BiFO6P2 (No. 14) by r2SCAN+rVV10 → cell volume (40 atoms) 542.4 Å³, volume per atom 13.56 Å³
GeIn4Te4 (No. 217) by r2SCAN+rVV10 → cell volume (Z = 6) 1953 Å³, volume per atom 36.17 Å³
(C2H6)(CH4)(HCl)2(PCl2F) (No. 2) by r2SCAN+rVV10 → cell volume 572.5 Å³, number of atoms in the cell 42, volume per atom 13.63 Å³
B2CoNi (No. 38) by LDA → cell volume (Z = 2) 60.30 Å³, volume per atom 7.537 Å³
GdNi3Si2 (No. 74) by PBE+U → cell volume (Z = 4) 340.6 Å³
Mg2STe3Zn2 (No. 160) by GGA-PBEsol → cell volume (hexagonal axes) 672.7 Å³, number of formula units Z 3
CdMgTe2 (No. 26) by HSE → cell volume 276.0 Å³, number of formula units Z 2
Ca2Mg4As3P (P3m1) by r2SCAN+rVV10 → cell volume 226.4 Å³, number of atoms in the cell 10
BiNiO3 (No. 14) by r2SCAN+rVV10 → cell volume 222.0 Å³, number of formula units Z 4
CdLaSb2 (No. 129) by r²SCAN → cell volume (8 atoms) 226.4 Å³
MgPd2In3 (Cmcm) by r²SCAN → cell volume (Z = 4) 498.0 Å³
fcc Co by GGA-PBE → cell volume 43.96 Å³, number of atoms in the cell 4
HgLiNaTe2 (No. 115) by PBE+D3(BJ) → cell volume (5 atoms) 150.0 Å³
Bi3Eu2Sn (No. 194) by PBE+U → cell volume 413.6 Å³, number of formula units Z 2, volume per atom 34.47 Å³
NTa (No. 194) by GGA-PBEsol → cell volume (Z = 2) 42.49 Å³
F3Li3MoO3 (No. 146) by optB88-vdW → cell volume (hexagonal axes, Z = 3) 316.5 Å³